DFT results

crystal	space group	case	functional	remark	result
4H-SiC	-	defect pair of a nitrogen dopant on a carbon site and a fluorine dopant on a carbon site	r2SCAN	F_C–N_C(+4) may not be converged	(+4/+2) level relative to the valence band maximum 0.26 eV
K3Al2As3	P21/m, No. 11	native aluminum interstitial	HSE06	-	(0/-1) level relative to the valence band maximum 1.61 eV
enargite-type Cu3PSe4	-	hydrogen interstitial	r2SCAN with HSE06 band edges	-	(+1/-1) level relative to the valence band maximum 0.38 eV; (+1/-1) level's depth below the conduction band minimum 0.69 eV
CuAsO4	C2/m	F on O's site, site 4i at 0.15 0 0.59	HSE06	further charges may be stable	(+1/0) level relative to the valence band maximum 1.12 eV; (+1/0) level's depth below the conduction band minimum 1.03 eV
Ruddlesden-Popper Sr2TiO4	I4/mmm, No. 139	praseodymium dopant on a strontium site	r2SCAN with HSE06 band edges	Its formation energy is below zero at every Fermi level, so either the crystal takes up this defect in bulk, or a competing phase that would limit it isn't listed; 4f levels left out	(+1/0) level relative to the valence band maximum 3.52 eV; (+1/0) level's depth below the conduction band minimum 0.00 eV
ZnGa2S4	P-42m, No. 111	sulfur antisite on the zinc site	HSE06	-	(+1/0) level relative to the valence band maximum 0.75 eV; (+1/0) level's depth below the conduction band minimum 2.42 eV; (0/-2) level relative to the valence band maximum 2.29 eV; (0/-2) level's depth below the conduction band minimum 0.88 eV
GaAl4Sb5	Imm2, No. 44	magnesium dopant on a gallium site	HSE06	-	(0/-1) level relative to the valence band maximum 0.03 eV; (0/-1) level's depth below the conduction band minimum 1.57 eV
scheelite HfGeO4	-	germanium antisite on the hafnium site	r2SCAN with HSE06 band edges	further charges may be stable	(0/-2) level relative to the valence band maximum 3.77 eV; (0/-2) level's depth below the conduction band minimum 2.44 eV
a-O60Y40	-	native oxygen interstitial, mean value for the sites sampled	HSE06	this method failed its lab check; a learned potential made the glass	(0/-1) level relative to the valence band maximum 2.10 eV; (0/-1) level's depth below the conduction band minimum 3.10 eV; (-1/-2) level relative to the valence band maximum 1.23 eV; (-1/-2) level's depth below the conduction band minimum 3.96 eV; (0/-2) level relative to the valence band maximum 1.67 eV; (0/-2) level's depth below the conduction band minimum 3.53 eV
m-HfO2	-	silicon dopant on a hafnium site	r2SCAN	-	(+1/0) level relative to the valence band maximum 0.11 eV; (0/-1) level relative to the valence band maximum 3.89 eV
Cd2Ge2As3P	C2, No. 5	oxygen dopant on an arsenic site, Wyck. 4c, x/a = 0.25, y/b = 0.26, z/c = 0.72	HSE06	further charges may be stable	(+1/-1) level relative to the valence band maximum 0.50 eV; (+1/-1) level's depth below the conduction band minimum 0.32 eV
GeSi3O8	P3221, No. 154	hydrogen interstitial	HSE06	-	(+1/-1) level relative to the valence band maximum 4.67 eV; (+1/-1) level's depth below the conduction band minimum 2.30 eV
a-O63.64La18.18Si18.18	-	phosphorus dopant on a silicon site, mean value for the sites sampled	HSE06	this method failed its lab check; a learned potential made the glass	(+1/-1) level relative to the valence band maximum 4.42 eV; (+1/-1) level's depth below the conduction band minimum 1.42 eV
cubic double perovskite Sr2AlNbO6	-	nitrogen dopant on an oxygen site	DD-RSH-CAM	-	(+1/0) level relative to the valence band maximum 2.16 eV; (+1/0) level's depth below the conduction band minimum 3.57 eV; (0/-1) level relative to the valence band maximum 2.34 eV; (0/-1) level's depth below the conduction band minimum 3.39 eV
zircon (ZrSiO4)	-	defect pair of a hydrogen interstitial and a vacancy on the oxygen sublattice	PBE0	the atom fills the vacancy	(+3/+1) level relative to the valence band maximum 2.68 eV; (+1/-1) level relative to the valence band maximum 5.80 eV
c-In2O3	-	carbon dopant on an oxygen site	HSE06	at or just beyond a band edge in HSE06	(+2/-1) level relative to the valence band maximum 2.73 eV; (+2/-1) level's depth below the conduction band minimum -0.13 eV
CaIn2P2	P63/mmc, No. 194	vacancy on the phosphorus sublattice	r2SCAN with HSE06 band edges	-	(+1/0) level relative to the valence band maximum 0.24 eV; (+1/0) level's depth below the conduction band minimum 0.88 eV; (0/-1) level relative to the valence band maximum 0.43 eV; (0/-1) level's depth below the conduction band minimum 0.69 eV; (-1/-2) level relative to the valence band maximum 0.91 eV; (-1/-2) level's depth below the conduction band minimum 0.21 eV
C4H4CaO6	C2/c	Cl on O's site, site 8f at 0.1 0.46 0.8	DD-RSH-CAM	-	(+1/0) level relative to the valence band maximum 5.63 eV; (+1/0) level's depth below the conduction band minimum 3.47 eV
fluorite-type BaF2	-	vacancy on the barium sublattice	HSE06	further charges may be stable	(-1/-2) level relative to the valence band maximum 1.62 eV; (-1/-2) level's depth below the conduction band minimum 7.14 eV
Cd2Sn2AsP3	C2, No. 5	vacancy on the arsenic sublattice	HSE06	-	(+1/0) level relative to the valence band maximum 0.36 eV; (+1/0) level's depth below the conduction band minimum 0.61 eV; (0/-1) level relative to the valence band maximum 0.63 eV; (0/-1) level's depth below the conduction band minimum 0.34 eV
SnS2	Fd-3m	Nb on Sn's site	DD-RSH-CAM	further charges may be stable	(+1/0) level relative to the valence band maximum 1.41 eV; (+1/0) level's depth below the conduction band minimum 1.10 eV; (0/-1) level relative to the valence band maximum 1.83 eV; (0/-1) level's depth below the conduction band minimum 0.68 eV
chalcopyrite CuInS2	I-42d	interstitial H	HSE06	-	(+1/0) level relative to the valence band maximum 1.18 eV; (+1/0) level's depth below the conduction band minimum 0.01 eV
SnTe3O8	Ia-3, No. 206	vacancy on the oxygen sublattice, Wyck. 16c, x/a = 0.17, y/b = 0.17, z/c = 0.17	DD-RSH-CAM	further charges may be stable	(+2/0) level relative to the valence band maximum 3.41 eV; (+2/0) level's depth below the conduction band minimum 2.40 eV
Sc2GeTe4	C2/m	Zr on Sc's site	r2SCAN+rVV10 with HSE06 band edges	-	(+1/0) level relative to the valence band maximum 0.76 eV; (+1/0) level's depth below the conduction band minimum 0.04 eV
Al2S3	I41/amd, No. 141	sulfur antisite on the aluminum site, Wyckoff position 16h (0, 0.02, 0.67)	DD-RSH-CAM	-	(+1/0) level relative to the valence band maximum 1.16 eV; (+1/0) level's depth below the conduction band minimum 1.91 eV; (0/-1) level relative to the valence band maximum 1.52 eV; (0/-1) level's depth below the conduction band minimum 1.55 eV
InTa(PO4)2(SO4)	Cc, No. 9	vacancy on the oxygen sublattice, Wyckoff site 4a, x = 0.44, y = 0.45, z = 0.36	DD-RSH-CAM	further charges may be stable	(+2/0) level relative to the valence band maximum 5.04 eV; (+2/0) level's depth below the conduction band minimum 2.53 eV
2H-CuAlO2	P63/mmc, No. 194	native oxygen interstitial	HSE06	-	(+1/0) level relative to the valence band maximum 0.55 eV; (+1/0) level's depth below the conduction band minimum 2.94 eV; (0/-1) level relative to the valence band maximum 1.95 eV; (0/-1) level's depth below the conduction band minimum 1.55 eV; (-1/-2) level relative to the valence band maximum 2.35 eV; (-1/-2) level's depth below the conduction band minimum 1.15 eV
high-temperature La2WO6	-	ytterbium dopant on a lanthanum site, Wyckoff site 2a, x = 0, y = 0.04, z = 0	HSE06	-	(+1/0) level relative to the valence band maximum 0.81 eV; (+1/0) level's depth below the conduction band minimum 3.53 eV; (0/-1) level relative to the valence band maximum 4.24 eV; (0/-1) level's depth below the conduction band minimum 0.10 eV
orthorhombic Sc2W3O12	-	native scandium interstitial	DD-RSH-CAM	-	(+3/+2) level relative to the valence band maximum 4.64 eV; (+3/+2) level's depth below the conduction band minimum 3.62 eV